DFT results

Task: estimate the r²SCAN result for tetragonal Au5Zr3 [P4/mmm].
Answer: states at the Fermi level 0.47 per eV per atom

Q: What does r²SCAN give for rhombohedral Au4MgSc2Y [R-3m]?
A: The states at the Fermi level is 0.45 per eV per atom.

Task: estimate the r²SCAN result for monoclinic AlGa2Sr2 [C2/m].
Answer: states at the Fermi level 0.48 per eV per atom

Task: estimate the r²SCAN result for monoclinic Ir2RuSr6O12 [C2/m].
Answer: states at the Fermi level 0.24 per eV per atom

Q: What does r²SCAN give for V5W5Cr2 [C2/m]?
A: The states at the Fermi level is 0.64 per eV per atom.

Task: estimate the r2SCAN+rVV10 result for K3PoS2 [P-62m].
Answer: states at the Fermi level 0.24 per eV per atom

Task: estimate the r2SCAN+rVV10 result for monoclinic Pt2Ba6P [C2/m].
Answer: states at the Fermi level 0.45 per eV per atom

Task: estimate the r²SCAN result for monoclinic Sc4Se3S2 [C2/m].
Answer: states at the Fermi level 0.42 per eV per atom

Q: What does r²SCAN give for Sr3Ir4Zn2 [C2/m]?
A: The states at the Fermi level is 0.65 per eV per atom.

Q: What does r²SCAN give for hexagonal Bi2CrHf6 [P-62m]?
A: The states at the Fermi level is 0.55 per eV per atom.

Q: What does r²SCAN give for orthorhombic ordered TiGe0.5Si1.5 [C222_1]?
A: The states at the Fermi level is 0.36 per eV per atom.

Task: estimate the r²SCAN result for Sr4Au3Bi [I4/mmm].
Answer: states at the Fermi level 0.53 per eV per atom

Task: estimate the r²SCAN result for cubic ZnCuCoTi [F-43m].
Answer: states at the Fermi level 0.48 per eV per atom

Q: What does r²SCAN give for Y8Ge3PSe4 [R-3m]?
A: The states at the Fermi level is 0.16 per eV per atom.

Task: estimate the r²SCAN result for cubic CaBa14Na14N6 [Fm-3m].
Answer: states at the Fermi level 0.53 per eV per atom

Q: What does r²SCAN give for orthorhombic Sc2LaO4 [Cmcm]?
A: The states at the Fermi level is 0.20 per eV per atom.